Computed values

disilicon dinitride oxide (space group Cmc21, no. 36), (F_O–V_N) defect complex
functional: DFT-r2SCAN
remark: F_O–v_N(0) can rearrange into a lower defect; F_O–v_N can rearrange into a lower defect
metastable (+/0) CTL above the VBM: 1.44 eV

In6AlN5Sb2 (space group R3m, no. 160)
functional: GAM
remark: doubtful: it includes the strain energy of another functional's geometry
enthalpy of formation: 0.37 eV/atom